{"formula": "LiCuNp₂O₂Te₂", "sg": "P4̄m2", "xc": "r2SCAN shifted to the HSE06 gap", "refractive index extrapolated to infinite wavelength": 2.73, "ion-clamped dielectric constant": 7.43, "refractive index at a wavelength of 589 nm": 3.01, "zero-frequency electronic birefringence Δn(0)": 0.051, "birefringence value (Δn) at λ = 589 nm": 0.116, "direct-transition absorption onset at α = 1 × 10⁴ cm⁻¹ [eV]": 2.49}